NiSi₂ (nickel disilicide) (Cmce, #64) by r²SCAN → λ_dip (reflectance) 580 nm, reflectance at the local minimum of the reflection spectrum 47 %
Mg3Cu5 (P4/mmm) by r²SCAN → λ_dip (reflectance) 540 nm, reflectance at the local minimum of the reflection spectrum 60 %
Nd2Cu2Cd (P4/mbm) by r²SCAN → λ_dip (reflectance) 460 nm, reflectance at the local minimum of the reflection spectrum 40 %
Ir₂HfMg (Fm3̄m, #225) by r²SCAN → λ_dip (reflectance) 500 nm, reflectance at the local minimum of the reflection spectrum 31 %
Ca2PtGe2 (C2/m) by r²SCAN → λ_dip (reflectance) 520 nm, reflectance at the local minimum of the reflection spectrum 40 %
CuNi₃Sr₂Sb₄ (P4̄m2, #115) by r²SCAN → λ_dip (reflectance) 550 nm, reflectance at the local minimum of the reflection spectrum 29 %
Sc3MgCu4 (R-3m) by r²SCAN → λ_dip (reflectance) 410 nm, reflectance at the local minimum of the reflection spectrum 35 %
AuNiCaSi₂ (I4̄m2, #119) by r²SCAN → λ_dip (reflectance) 570 nm, reflectance at the local minimum of the reflection spectrum 38 %
In₈Zn₃Ca₃ (Immm, #71) by r²SCAN → λ_dip (reflectance) 670 nm, reflectance at the local minimum of the reflection spectrum 67 %
YLaCa₂Te₄ (P2/m, #10) by r²SCAN+rVV10 → λ_dip (reflectance) 670 nm, reflectance at the local minimum of the reflection spectrum 11 %
GaPt₂Sc (P6₃/mmc, #194) by r²SCAN → λ_dip (reflectance) 470 nm, reflectance at the local minimum of the reflection spectrum 42 %
MgZrTi2N (P4/mmm) by r²SCAN → λ_dip (reflectance) 450 nm, reflectance at the local minimum of the reflection spectrum 48 %
Al₂NiHf₃N (Fd3̄m, #227) by r²SCAN → λ_dip (reflectance) 400 nm, reflectance at the local minimum of the reflection spectrum 36 %
RuCoMg₂La₆ (Fm3̄m, #225) by r²SCAN → λ_dip (reflectance) 460 nm, reflectance at the local minimum of the reflection spectrum 42 %
ordered Mg₀.₈Zn₀.₂Ga (P4/mmm, #123) by r²SCAN → λ_dip (reflectance) 500 nm, reflectance at the local minimum of the reflection spectrum 63 %
Ir₄Ti₄Zr₅ (I4/m, #87) by r²SCAN → λ_dip (reflectance) 440 nm, reflectance at the local minimum of the reflection spectrum 44 %